Y2CoNi3Ge4 in P-4m2; PBEsol+DMFT; electronic heat capacity coefficient γ 21.29 mJ/(mol K²)
Ta₄CoW₅ in P4/mmm, constrained to the Ta₄NbW₅ lattice; PBEsol+DMFT; electronic heat capacity coefficient γ 45.52 mJ/(mol K²)
RhPtNi₂(100) in I4̄m2, 5.5 Å slab; PBEsol+DMFT; electronic heat capacity coefficient γ 45.16 mJ/(mol K²)
Ni₇Sn in Fm3̄m, at 4.5 GPa; PBEsol+DMFT; electronic heat capacity coefficient γ 74.312 mJ/(mol K²)
Y₃Fe₂Hg in P4/mmm; PBEsol+DMFT (remark: not the ground state); electronic heat capacity coefficient γ 53.412 mJ/(mol K²)
Ta2Ru3 in I4/mmm; PBEsol+DMFT; electronic heat capacity coefficient γ 10.360 mJ/(mol K²)
ZrRhAl₂ in Cmcm; PBEsol+DMFT; electronic heat capacity coefficient γ 6.176 mJ/(mol K²)
TaNbSi₃C₅ in P3m1; PBEsol+DMFT; electronic heat capacity coefficient γ 10.40 mJ/(mol K²)
Ru₃As₂ in P3̄m1; PBEsol+DMFT; electronic heat capacity coefficient γ 8.860 mJ/(mol K²)
Ti2CuPd5 in I4/mmm, -3.6% biaxial strain in the (001) plane; PBEsol+DMFT; electronic heat capacity coefficient γ 39.368 mJ/(mol K²)
FeIr₃ in P4/mmm, (110) biaxial strain, ε∥ = +3.6%, ε⊥ = 0; PBEsol+DMFT; electronic heat capacity coefficient γ 21.280 mJ/(mol K²)
Nb3Ag2 in Fmmm; PBEsol+DMFT; electronic heat capacity coefficient γ 9.605 mJ/(mol K²)
Fe6CN2 in P-31m, at 15 GPa; PBEsol+DMFT; electronic heat capacity coefficient γ 64.827 mJ/(mol K²)
TiAlPt₁₀P₂ in I4/mmm; PBEsol+DMFT; electronic heat capacity coefficient γ 18.20 mJ/(mol K²)
C15 TiCo₂ in Fd3̄m; PBEsol+DMFT; electronic heat capacity coefficient γ 15.069 mJ/(mol K²)
Ti3InS6 in R-3, (11-20) surface, 5.8 Å film; PBEsol+DMFT; electronic heat capacity coefficient γ 34.93 mJ/(mol K²)
TiIr₂In in P4/mmm; PBEsol+DMFT; electronic heat capacity coefficient γ 3.672 mJ/(mol K²)
MoW₂Mn₆Pt₃ in C2/m; PBEsol+DMFT; electronic heat capacity coefficient γ 86.29 mJ/(mol K²)
WMoAl2 in Pm, on the lattice of WMoNi2; PBEsol+DMFT; electronic heat capacity coefficient γ 4.416 mJ/(mol K²)
Mn6FeGaC2 in Fm-3m; PBEsol+DMFT; electronic heat capacity coefficient γ 125.2 mJ/(mol K²)
Ru₂Co₃Ag₃ in Pmm2; PBEsol+DMFT; electronic heat capacity coefficient γ 100.80 mJ/(mol K²)
Co₃Si₂ in R3̄m, constrained to the Co₃Ge₂ lattice; PBEsol+DMFT; electronic heat capacity coefficient γ 34.190 mJ/(mol K²)
ZrV₃S₅Te₃ in P3m1, constrained to the ZrMo₃S₅Te₃ lattice; PBEsol+DMFT; electronic heat capacity coefficient γ 63.68 mJ/(mol K²)
TiS in P63/mmc; PBEsol+DMFT; electronic heat capacity coefficient γ 4.672 mJ/(mol K²)
Ni₂CuAl in P4/mmm; PBEsol+DMFT; electronic heat capacity coefficient γ 2.364 mJ/(mol K²)
VW in Fd-3m; PBEsol+DMFT; electronic heat capacity coefficient γ 5.722 mJ/(mol K²)
VNiAs in Pnma, uniaxial [100] strain of +3%, laterally clamped; PBEsol+DMFT; electronic heat capacity coefficient γ 4.296 mJ/(mol K²)
CdCoNiIn in F4̄3m; PBEsol+DMFT (remark: not the ground state); electronic heat capacity coefficient γ 16.060 mJ/(mol K²)
LuRhPt in Imma; PBEsol+DMFT; electronic heat capacity coefficient γ 8.190 mJ/(mol K²)
ScRuCuSn in F4̄3m; PBEsol+DMFT; electronic heat capacity coefficient γ 7.660 mJ/(mol K²)
ordered NiSn₁.₂₅Ge₀.₇₅ in P4̄3m, +0.8% [001] uniaxial strain; PBEsol+DMFT; electronic heat capacity coefficient γ 2.253 mJ/(mol K²)
Ta2WMoC4 in Pmm2; PBEsol+DMFT; electronic heat capacity coefficient γ 10.512 mJ/(mol K²)